monoclinic SnSi3Ge6 in #8
functional: HSE06
unit cell volume: 461.5 Å³
number of formula units Z: 2